Calculated properties

CsRbMg2Bi2 (P4mm) / GGA-PBEsol / unit cell volume: 218.4 Å³ / number of formula units Z: 1
ScInGa₂O₆ (#146) / r²SCAN / unit cell volume (hexagonal axes): 324.1 Å³ / number of atoms in the cell: 30 / volume per atom: 10.80 Å³
HfSi₅Ge₆ (#5) / GGA-PBEsol / unit cell volume: 539.0 Å³ / number of formula units Z: 2
ordered Hf₀.₂₅Zr₀.₇₅Se₂ (#1) / MACE-MPA-0 (machine-learned potential) / unit cell volume (12 atoms): 280.4 Å³ / volume per atom: 23.37 Å³
Pd₆AuPt (#123) / HISS+SOC / unit cell volume: 121.5 Å³ / number of atoms in the cell: 8
MgHgPt3Si (R3m) / r²SCAN+D3(BJ) / unit cell volume (hexagonal axes): 291.5 Å³ / number of formula units Z: 3
WMoC (I41md) / optB88-vdW / unit cell volume (12 atoms): 149.3 Å³
3C-GeC / AFQMC / unit cell volume: 95.44 Å³ / number of formula units Z: 4
CsKH₂ (#160) / GGA-PBEsol / unit cell volume (hexagonal axes): 308.5 Å³ / number of formula units Z: 3 / volume per atom: 25.71 Å³
LuScSe₂O₆F₂ (#6) / HSE / unit cell volume (12 atoms): 183.2 Å³ / volume per atom: 15.26 Å³
BiSb₃P₄S₄ (#1) / LDA / unit cell volume: 288.1 Å³ / number of formula units Z: 1 / volume per atom: 24.01 Å³
TiMoHfC₃ (#156) / MS-B86bl / unit cell volume (Z = 2): 164.8 Å³